DFT results

Calculations on NiAl2 (C2/m) with r2SCAN yield a volume of the unit cell of 159.0 Å³, a number of atoms in the cell of 12 and a volume per atom of 13.25 Å³.